hexagonal Mn5Si3, j: 1.1, double counting: fixed, bands: r2scan, kelvin: 600 by r2SCAN+DMFT at 600 K with J = 1.1 eV and a fixed double counting -> relative change in resistivity for a tenfold reduction in the assumed scattering rate 2 %, paramagnetic PF (DMFT, 600 K) 0.1 μW/(cm K²), κ_e(600 K) from paramagnetic DMFT 7.2 W/m·K